{"compound": "zircon O₄TbV", "method": "SCAN", "conventional cell volume [Å³]": 318.2, "number of atoms in the cell": 24}
{"compound": "Bi₃SbTe₆", "space_group": "C2/m", "method": "PET-OMat-S+D3(BJ) (machine-learned potential)", "conventional cell volume (Z = 4) [Å³]": 1335, "volume per atom [Å³]": 33.36}